Crystal, Symmetry, Method, dip position in the reflection spectrum [nm], Reflectivity at the dip wavelength [%]
inverse Heusler Fe₂CoGa, -, r²SCAN, 480, 52
YMn7O12, Im-3, r2SCAN+U, 620, 5
CaCoGa₅, "P4/mmm, #123", r²SCAN, 630, 57
TaVRhIr, "I4̄m2, #119", r²SCAN, 610, 55
TiVInC, "P6̄m2, #187", r²SCAN, 620, 48
WNiP, "P6̄2m, #189", r²SCAN, 580, 45
Sc2CuAl3, Pmm2, r²SCAN, 400, 41
ScHf2Sb, Cmcm, r²SCAN, 520, 41